Computed values

## BeMn3Nb2 (space group P63/mmc)
r2SCAN results
theoretical band gap: 0.00 eV

## LiCeZnAs2 (space group P3m1)
r2SCAN results
theoretical least direct gap: 0.50 eV

## Bi2InPt7Sn2 (space group I4/mmm)
r2SCAN results
electrons per atom (filled shells, Bi 6p): 3.0
band centre from the Fermi level (filled shells, Bi 6p): -3.51 eV

## CuIn2PS2 (space group I-4m2)
HSE06 results
theoretical band gap: 0.91 eV

## GeLaRuSi2 (space group I4mm)
r2SCAN results
quadrupole coupling size (Ru): 19.3 MHz
highest NQR line (Ru): 5.78 MHz
field gradient Vzz (Ge): -8.28 ×10²¹ V/m²
field gradient's asymmetry (Ge): 0.00
quadrupole coupling size (Ge): 39.2 MHz
highest NQR line (Ge): 6.54 MHz

## Ag2SiTe3 (space group Cc), electrons
r2SCAN with spin–orbit coupling results
remark: The undoped crystal's own electrons and holes change the coefficient by 10 μV/K or more up to 10¹⁹ per cm³ at 900 K, and the second set's often at heavier doping and lower temperature too. Those values hang on the gap, and on giving electrons and holes the same relaxation time. r2SCAN usually makes a gap too narrow. HSE06 gives these bands a gap of 0.94 eV
highest power factor over relaxation time (with a coefficient of at least 100 microvolt per K, 300 K): 1.3 ×10¹⁰ W/(m K² s)

## Cr3F8In2 (space group P-1)
r2SCAN+U+rVV10 results
nearest neighbours (Cr–F): 1.91 Å
nearest neighbours (In–F): 2.25 Å

## As4Ca3Cu2Mg2 (space group P-3m1)
r2SCAN results
rms displacement along one axis at 0 K (Ca): 0.053 Å
rms displacement along one axis at 0 K (Mg): 0.056 Å
rms displacement along one axis at 0 K (Cu): 0.048 Å
rms displacement along one axis at 0 K (As): 0.042 Å

## Ca4ZnCdAs4 (space group Cm)
PBEsol results
lowest optical phonon at the zone centre (negative if imaginary): 75.43 cm⁻¹

## BaMoO3(SeO3) (space group P21/c), V on Mo's site
DD-RSH-CAM results
transition level above valence band (+3/+1): 2.32 eV
transition level below conduction band (+3/+1): 3.49 eV
transition level above valence band (+1/-1): 3.06 eV
transition level below conduction band (+1/-1): 2.76 eV

## NaRh(CO3)2 (space group R-3)
r2SCAN results
energy above hull: 0.0 meV/atom
cohesive energy: 5.35 eV/atom
density: 3.96 g/cm³

## CdCl2SSn (space group Cmcm)
r2SCAN+rVV10 results
elastic constant (C11): 62.7 GPa
elastic constant (C12): 26.7 GPa
elastic constant (C13): 32.2 GPa
elastic constant (C22): 34.1 GPa
elastic constant (C23): 16.8 GPa
elastic constant (C33): 47.8 GPa

## CrO6SnV (space group P42nm)
r2SCAN+U results
sizes of spin moments (with spin-orbit coupling, Cr): 2.36 μB

## BiCuOTe (space group P4/nmm)
r2SCAN+rVV10 results
theoretical band gap: 0.09 eV
expt.: optical gap = 0.4 eV (optical absorption)

## Er2MgSe4 (space group Fd-3m), calculated at 300 K
r2SCAN+rVV10 results
lattice thermal conductivity: 5.3 W/(m K)
isotopically pure lattice thermal conductivity: 5.3 W/(m K)
lattice thermal conductivity in 100 nm grains: 2.5 W/(m K)
lattice thermal diffusivity: 3.6 mm²/s
isochoric heat capacity: 1.46 MJ/(m³ K)
heat capacity weighted anharmonic linewidth percent of frequency: 1.2

## Ag3La2Sc (space group P4/mmm)
r2SCAN results
absorption of a small sphere in water (400 to 700 nm): 26 μm²/μm³
absorption of a small sphere in water (700 to 1350 nm): 6.8 μm²/μm³

## C4KN4Tl (space group I41/a)
derived from HSE06, and from the study of self-trapping (r2SCAN, with the carrier's self-interaction removed), with any spin-orbit correction results
theoretical band gap, with any spin-orbit shift, less the depth of the self-trapped hole's level: 1.74 eV

## BaSb2Sn2 (space group R-3m)
r2SCAN+rVV10 results
formation energy: -0.54 eV/atom

## LiO6OsW (space group P42nm)
r2SCAN results
distance to the next valence band of its spin: 0.00 eV

## CsCuF6Ga (space group Imma)
r2SCAN+U results
energy above hull: 0.0 meV/atom
density: 4.63 g/cm³

## As2SeTh3 (space group Immm)
r2SCAN+rVV10 results
volume: 26.6 Å³/atom

## CsTlSiTeSe2 (space group C2/m)
r2SCAN+rVV10 results
nearest neighbours (Si–Se): 2.23 Å
nearest neighbours (Si–Te): 2.57 Å
nearest neighbours (Tl–Se): 3.02 Å
nearest neighbours (Cs–Se): 3.55 Å

## La2O4 (space group C2/m)
r2SCAN results
electronic permittivity: 4.09
ionic permittivity: 11.4
refractive index: 2.02
birefringence: 0.064
reflectance below the gap: 0.114
electronic polarisability: 11.3 Å³ per formula unit

## AuCsMgSe2 (space group Cmme)
r2SCAN+rVV10 results
volume: 29.2 Å³/atom

## C12H24N3O12Tb (space group R3)
r2SCAN+rVV10 results
field gradient Vzz (N): -7.56 ×10²¹ V/m²
field gradient's asymmetry (N): 0.33
quadrupole coupling size (N): 3.74 MHz
highest NQR line (N): 3.11 MHz

## SiW2 (space group Fddd)
r2SCAN results
states at the Fermi level per eV per atom of its element (W 5d): 0.53
states at the Fermi level per eV per atom of its element (Si 3p): 0.043

## rutile MnO2, (100)-oriented surface, top layer O, then Mn, from the bulk band edges
r2SCAN+U results
surface electron affinity: 7.05 eV
expt.: MnO2 (β, P42/mnm): surface electron affinity = 5.29 eV (pyrolytic, n-type, high vacuum after heat treatment)

## Ag2HgS3SnTe (space group Cm)
r2SCAN results
density: 5.91 g/cm³
cohesive energy: 2.84 eV/atom

## Ba3SnO (space group Imma), at 300 K
r2SCAN+rVV10 results
frequency below which heat is carried (50%): 54 cm-1
frequency below which heat is carried (90%): 235 cm-1

## C3Sc4 (space group I-43d)
r2SCAN results
electronic permittivity: 16.2
ionic permittivity: 35.8
refractive index: 4.03
birefringence: 0.000
reflectance below the gap: 0.363
electronic polarisability: 18.6 Å³ per formula unit

## Al2HgSb4Si (space group I-4), (110)-oriented surface
r2SCAN results
remark: may be polar
surface energy: 0.55 J/m2

## As3CuGe2 (space group Imm2)
r2SCAN results
remark: metallic, and in good metals electrons carry most of the heat
bulk over shear modulus: 1.72
longitudinal sound speed: 4.84 km/s
transverse sound speed: 2.77 km/s
mean sound speed: 3.07 km/s
Debye temperature: 327 K
minimum lattice thermal conductivity: 0.73 W/(m K)